Formula	Space group	Functional	Specific heat at constant volume at 298 K [kJ/(kg K)]
MgFeCr4O8	Cm	r2SCAN+U	0.604
Rb2K2BeAs2	R-3m	r2SCAN+rVV10	0.401
CsOH	Pnma	r2SCAN	0.362
CaSO3	P2_1/c	r2SCAN	0.741
MoOF4	P21/c	r2SCAN+rVV10	0.617
Sr2P2TeO9	P-1	r2SCAN	0.479
Y3(BO3)S3	P-1	r2SCAN	0.463
BiAs3Se6	P2_1/m	r2SCAN+rVV10	0.265
AgMn2InTe4	I-42m	r2SCAN+rVV10	0.229
Sr3Cu2Fe2O5S2	I4/mmm	r2SCAN	0.470
K2Fe(SO4)F3	Pbcn	r2SCAN+U	0.728
LiSrC3O3N3	C2/c	r2SCAN	0.681